Simulation summary

- intermetallic Sc₃RuPt₂(110) in P4/mmm, tetragonal, 7.0 Å slab: PBEsol+DMFT electronic heat capacity coefficient γ 12.684 mJ/(mol K²)
- intermetallic Ti₂RhZn in Fm-3m, cubic: PBEsol+DMFT electronic heat capacity coefficient γ 12.844 mJ/(mol K²)
- lanthanum palladium sulfide (La₇Pd₂S₂) in Imm2, orthorhombic: r2SCAN energy above hull 127 meV/atom, cohesive energy 4.87 eV/atom, states at Fermi level 0.64 per eV per atom, unenhanced Sommerfeld coefficient 16.7 mJ/(mol K²), density 6.58 g/cm³
- RuMn in P4/mmm: PBEsol+DMFT electronic heat capacity coefficient γ 21.22 mJ/(mol K²)
- Heusler ScNi₂Al: r2SCAN isochoric heat capacity (50 K) 19.6 J/(mol K), isochoric heat capacity (100 K) 53.2 J/(mol K), isochoric heat capacity (200 K) 82.4 J/(mol K), isochoric heat capacity (298 K) 91.2 J/(mol K), isochoric heat capacity (600 K) 97.6 J/(mol K), isochoric heat capacity (1000 K) 98.8 J/(mol K)
- intermetallic NiPt₂Cu₄ in P1, triclinic: r2SCAN energy above hull 81 meV/atom, cohesive energy 4.58 eV/atom, states at Fermi level 0.59 per eV per atom, unenhanced Sommerfeld coefficient 9.80 mJ/(mol K²), density 13.24 g/cm³, formation energy with spin-orbit coupling -0.063 eV/atom
- scandium aluminum nitride (Sc₂AlN₃) in P-3m1, trigonal: PET-OMAD-S (machine-learned potential) entropy at 298.15 K 85.44 J/(mol K)
- TaMoSi₃C₅ in P3m1, trigonal: PBEsol+DMFT electronic heat capacity coefficient γ 5.84 mJ/(mol K²)